DFT results

Calculations on Cd3PbSe4 [R3m] with SevenNet-0 (machine-learned potential) yield a B_0 of 38 GPa.

With r2SCAN, we obtain for Bi2CdHfO6 [No. 146] a Bi 6s electron count per atom (filled states) of 1.8, a centroid of the occupied Bi 6s PDOS (E_VBM = 0) of -8.11 eV, a Bi 6p electron count per atom (filled states) of 1.3, a centroid of the occupied Bi 6p PDOS (E_VBM = 0) of -3.49 eV, a Cd 4d electron count per atom (filled states) of 9.9 and a centroid of the occupied Cd 4d PDOS (E_VBM = 0) of -6.58 eV.

With r2SCAN+rVV10, we obtain for Be(0001) on C(0001) (graphite structure) an equilibrium interfacial distance d_0 of 3.78 Å.

With r2SCAN, we obtain for EuRh(PO4)2 [No. 12] a Rh magnetic moment of 0.14 Bohr magnetons.

Calculations on RbBeAsO4 [No. 33] with r2SCAN yield a Be quadrupolar coupling magnitude of 0.136 MHz, a highest pure quadrupole resonance frequency of beryllium of 0.069 MHz, an electric field gradient V_zz at As of 1.33 ×10²¹ V/m², a η_Q(As) of 0.32, an As quadrupolar coupling magnitude of 10.0 MHz and a highest pure quadrupole resonance frequency of arsenic of 5.09 MHz.

With r2SCAN+rVV10, we obtain for Sb_{Sn} in Sr2SnF8 [No. 12] (1 in 4) a theoretical largest energy gap near the Fermi level of 3.062 eV and a theoretical energy gap between occupied and unoccupied states of 0.718 eV.

Calculations on neutral Va_{N} (next to 1 Ga, 4 Sc and 1 Y) in Y2Sc5GaN8 [No. 21] (32-atom cell, from the pure elements) with PBEsol yield a defect formation enthalpy ΔH_f of 2.56 eV.

With r2SCAN, we obtain for PbZrO4 [No. 88] an O 2p electron count per atom (filled states) of 4.9 and a centroid of the occupied O 2p PDOS (E_VBM = 0) of -1.98 eV.

Calculations on Sr2NiCu3 [No. 69] with r2SCAN yield a R(450 nm) of 53 %, a R(550 nm) of 49 %, a R(633 nm) of 49 % and a R(650 nm) of 50 %.

With r2SCAN, we obtain for Ba4Sn3O10 [No. 139] (at 300 K) a lattice thermal conductivity of 5.3 W/(m K), a lattice contribution to thermal conductivity in the isotopically pure limit of 5.4 W/(m K), a lattice thermal conductivity κ_L for 100 nm grains of 3.8 W/(m K), a thermal diffusivity due to phonons of 2.3 mm²/s, an isochoric heat capacity per unit volume of 2.30 MJ/(m³ K) and a heat-capacity-weighted mean anharmonic linewidth relative to frequency (%) of 2.2.

Calculations on BaCa2Au6 [No. 71] with r2SCAN yield a bare conduction-electron plasma energy E_p of 4.01 eV, a minimum unscreened ħω_p over polarizations of 3.80 eV, a lowest plasmon energy ħω_pl of 8.64 eV, a total solar absorptance of an opaque surface of 48 %, a visible transmittance T_vis at a film thickness of 10 nm of 33 % and a width of the hyperbolic frequency range of 0.00 eV.

Calculations on C4H16Cl2N8NiS4 [No. 79] with r2SCAN+rVV10 yield an electric field gradient V_zz at S of 21.0 ×10²¹ V/m², a η_Q(S) of 0.17, a S quadrupolar coupling magnitude of 35.2 MHz and a highest pure quadrupole resonance frequency of sulfur of 17.7 MHz.

Calculations on Li2CeTeO6 [No. 148] with r2SCAN yield a theoretical minimum vertical band gap in the presence of SOC of 2.00 eV.

Calculations on Ge4Sn3C [Pm] with HSE06 yield a cell volume per atom of 23.8 Å³ per atom.

Calculations on Ca2Pd7In12 [No. 174] with r2SCAN yield an electronic DOS at the Fermi energy of 0.34 per eV per atom.

With HSE06, we obtain for the (100) surface of alpha-Bi2Ti4O11 (half a layer of BiO termination above half a layer of O, half a layer of O, half a layer of BiO and Ti, from the bulk band edges) a surface electron affinity (EA) of 3.40 eV.